First-principles data

When LaNiCu2Zn (Imm2) is calculated with r²SCAN, the electric field gradient V$_{zz}$ at La is 3.14 ×10²¹ V/m², the EFG asymmetry parameter η at the La site is 0.15, the magnitude of C$_{Q}$(La) is 15.6 MHz, the highest-frequency La NQR line is 3.34 MHz, the electric field gradient V$_{zz}$ at Ni is -3.33 ×10²¹ V/m² and the EFG asymmetry parameter η at the Ni site is 0.17.